First-principles data

Formula  Space group  Method  CIELAB lightness L*  a*  b* coordinate in CIELAB colour space  C*
Ti3Mn2Cu  P4/mmm  r2SCAN  72  4  1  5